Computed values

[DFT (r2SCAN)] Na2MgSiO4 (space group Pc, no. 7): unit cell volume = 201.3 Å³, number of formula units Z = 2